First-principles data

Q: What does DFT (r2SCAN) give for NbTaTi₂C₃ [Cm, monoclinic] (1 + 1 superlattice)?
A: The avg. distance from Nb to its 4 NNs is 2.175 Å and the avg. distance from Ta to its 4 NNs is 2.163 Å.